First-principles data

Crystal  Symmetry  Functional  Calculated band gap [eV]
KGeCl3  P21/m  HSE06  4.5